Computed values

magnesium sulfide (100)/strontium tungstate (112) stack, coincidence cell 2 by r2SCAN+rVV10 with HSE06 band edges -> valence-band offset (film minus the substrate) 2.80 eV, conduction-band offset (film minus the substrate) 0.687 eV
Pnma MoO3(100) on Pca21 Bi2MoO6(100) by r2SCAN+rVV10 with HSE06 band edges -> valence-band offset (film minus the substrate) -2.02 eV, conduction-band offset (film minus the substrate) -1.86 eV
magnesium titanate (01-12)/KPrO<sub>2</sub>(10-14) stack by r2SCAN+rVV10 with HSE06 band edges (remark: 4f levels left out) -> valence-band offset (film minus the substrate) -0.168 eV, conduction-band offset (film minus the substrate) 0.0743 eV
AlInAs<sub>2</sub>(001) [zincblende (100)]/gold(I) bromide (001) stack by r2SCAN+rVV10 with HSE06 band edges -> valence-band offset (film minus the substrate) 1.39 eV, conduction-band offset (film minus the substrate) 0.28 eV
potassium chloride (110)/aluminum antimonide (110) stack, coincidence cell 2 by r2SCAN+rVV10 with HSE06 band edges -> valence-band offset (film minus the substrate) -4.61 eV, conduction-band offset (film minus the substrate) 0.428 eV
barium zirconate (110)/rubidium hexachloroplatinate (110) stack by r2SCAN+rVV10 with HSE06 band edges -> valence-band offset (film minus the substrate) 0.641 eV, conduction-band offset (film minus the substrate) 2.30 eV
Ba<sub>3</sub>Nb<sub>2</sub>O<sub>8</sub>(0001)/Ba<sub>4</sub>Ta<sub>2</sub>O<sub>9</sub>(0001) stack by r2SCAN+rVV10 with HSE06 band edges -> valence-band offset (film minus the substrate) -0.95 eV, conduction-band offset (film minus the substrate) -0.36 eV
P42/nmc HfO2(001) on Fm-3m KF(100) by r2SCAN+rVV10 with HSE06 band edges -> valence-band offset (film minus the substrate) 1.81 eV, conduction-band offset (film minus the substrate) -0.28 eV
Ba<sub>5</sub>Nb<sub>4</sub>O<sub>15</sub>(0001)/lithium cobalt oxide (0001) stack by r2SCAN+rVV10 with HSE06 band edges -> valence-band offset (film minus the substrate) -2.03 eV, conduction-band offset (film minus the substrate) -2.18 eV
I4/mcm Ba3TiS5(001) on I4/mmm Sr2ZnN2(001) by r2SCAN+rVV10 with HSE06 band edges -> valence-band offset (film minus the substrate) -1.48 eV, conduction-band offset (film minus the substrate) -0.901 eV
barium carbonate (001)/boron phosphide (111)B stack by r2SCAN+rVV10 with HSE06 band edges -> valence-band offset (film minus the substrate) -3.62 eV, conduction-band offset (film minus the substrate) 0.69 eV
RbTbSe<sub>2</sub>(10-14)/lanthanum oxyorthosilicate (100) stack by r2SCAN+rVV10 with HSE06 band edges (remark: 4f levels left out) -> valence-band offset (film minus the substrate) 2.00 eV, conduction-band offset (film minus the substrate) -1.70 eV